First-principles data

Calculations on Au3Pd2Ca (P6/mmm) with r2SCAN yield a highest Γ-point phonon frequency without LO–TO splitting of 211 1/cm, a min. optical phonon freq. of 28 1/cm and a ν(Ca) for oscillation in unison with its own images of 102 1/cm.
With HSE06, we obtain for TiCu2Li2S4 (I-42m) a calculated Eg of 2.73 eV.
Calculations on BiHgSrH (P3m1) with r2SCAN yield a calculated density of 8.19 g/cm^3, an E_coh of 2.19 eV per atom and a density of states at the Fermi level of 0.002 per eV per atom.
Calculations on cubic perovskite CrKF3 with r2SCAN yield a calculated density of 3.48 g/cm^3, an energy relative to competing phases of 85 meV atom⁻¹, an E_coh of 4.25 eV per atom and a density of states at the Fermi level of 0.19 per eV per atom.